moganite (SiO2) [C2/c] (at 300 K) was studied in r2SCAN, where its cubic force at classical thermal amplitudes (% of harmonic) equals 13, its 4ph percentage of the scattering rate of heat-carrying modes equals 24 and its coherences' conductivity κ_C as a percentage of total lattice thermal conductivity equals 8.